Formula, Space group, Case, Theory, Remark, Result
orthorhombic WRuCu2, "Cmcm, No. 63", -, DFT (r2SCAN), -, formation energy per atom 0.21 eV per atom
(H3O)LiSO4, Pna21, "O vacancy, site 4a at 0.01 0.3 0.47", r2SCAN with HSE06 band edges, further charges may be stable, (2+/0) charge transition level above the VBM 2.84 eV; (2+/0) charge transition level below the CBM 4.85 eV
monoclinic Ni8Ga2Sb, "C2/m, No. 12", -, DFT (r2SCAN), -, V_zz(Ga) -3.05 ×10²¹ V/m²; asymmetry parameter η of the Ga EFG tensor 0.94; Ga quadrupolar coupling constant C_Q (absolute value) 12.6 MHz; highest Ga NQR frequency 7.18 MHz; V_zz(Sb) -6.36 ×10²¹ V/m²; asymmetry parameter η of the Sb EFG tensor 0.13
rhombohedral MnScCr2Se6, "R3, No. 146", -, DFT (r2SCAN), -, Drude plasma energy ħΩ_p 0.97 eV; rms Fermi velocity ⟨v_F²⟩^(1/2) 1.47 ×10⁵ m/s; product of resistivity and mean free path 82.2 ×10⁻¹⁶ Ω m²; lowest plasma frequency ω_p 0.92 eV; maximum plasma frequency 1.05 eV; ρλ product along the best axis 73.2 ×10⁻¹⁶ Ω m²
rhombohedral Sr3Bi2S4Te2, "R-3m, No. 166", -, DFT-PBEsol, doubtful: it includes the strain energy of another functional's geometry, formation energy per atom -1.31 eV per atom
tetragonal Ti2Rh, "I4/mmm, No. 139", "Mg-on-Rh substitution, 1 out of 9", DFT-PBEsol, -, N(E) within ~0.4 eV of E_F 0.671 states/eV per atom
tetragonal Al2GeSe, "I-42d, No. 122", vanadium-on-Al substitution, r2SCAN with HSE06 band edges, -, luminescence band width at 300 K for capture of a hole by the defect with charge -1 0.32 eV
hexagonal BaAs, "P-62m, No. 189", -, r2SCAN+rVV10, -, root-mean-square displacement of barium along the c axis at 298 K 0.111 Å; u_rms of Ba perpendicular to c at 298 K 0.108 Å; root-mean-square displacement of arsenic along the c axis at 298 K 0.106 Å; u_rms of As perpendicular to c at 298 K 0.119 Å
Pb3SnS4, C2/m, -, DFT (r2SCAN), -, min. optical phonon freq. at Γ (imag. as negative) -48.44 cm⁻¹
Cd3ZnSe2Te2, Pmm2, "neutral Cd-on-Te antisite (next to 4 Cd), 32-atom cell, from the pure elements", hybrid DFT (HSE06), -, ΔE_f 2.90 eV
tetragonal Ti2AlSn, "I-4m2, No. 119", -, hybrid DFT (HSE06), -, min. optical phonon freq. at Γ (imag. as negative) 150.6 cm⁻¹
tetragonal MgZnS2, "I-42d, No. 122", -, DFT (r2SCAN), -, energy separation between the two highest valence bands 0.00 eV